DFT results

[r²SCAN] intermetallic WMo (Fd-3m, cubic): electronic density of states at the Fermi level N(EF) = 0.51 per eV per atom
[r²SCAN] calcium cobalt zinc nitride Ca2CoZnN (P4/mmm, tetragonal): electronic density of states at the Fermi level N(EF) = 0.51 per eV per atom
[r²SCAN] intermetallic ScHf2Rh5 (Pbam, orthorhombic): electronic density of states at the Fermi level N(EF) = 0.63 per eV per atom
[r²SCAN] intermetallic Mg2TiPd3 (P4/mmm, tetragonal): electronic density of states at the Fermi level N(EF) = 0.70 per eV per atom